DFT results

Crystal & Symmetry & Case & Functional & Remark & Result \\
\hline
Pt5InGa & P4/mmm, no. 123 & - & r²SCAN & - & absorption of a small sphere in water (400 to 700 nm) 14 μm²/μm³; absorption of a small sphere in water (700 to 1350 nm) 4.7 μm²/μm³ \\
Zn4B6O12Te & I-43m, no. 217 & - & r²SCAN & - & rms displacement along one axis at 0 K (Zn) 0.041 Å; rms displacement along one axis at 0 K (B) 0.049 Å; rms displacement along one axis at 0 K (O) 0.050 Å; rms displacement along one axis at 0 K (Te) 0.035 Å \\
Y6PtIn2 & P-62m, no. 189 & neutral O interstitial, 27-atom cell & r²SCAN & - & largest shift of a host atom 0.487 Å \\
VPd5 & Cmmm, no. 65 & (010) face, 5.7 Å film & PBEsol+SOC & doubtful: it includes the strain energy of another functional's geometry & surface energy 1.68 J/m² \\